formula & symmetry & method & computed energy gap [eV] \\
\hline
barium yttrium titanium oxide (Ba₂YTi₃O₈) & P4/mmm, #123 & HSE06 hybrid DFT & 0.0 \\
vanadium gallium oxide (VGaO₂) & R3̄m, #166 & r2SCAN+rVV10 & 0.0 \\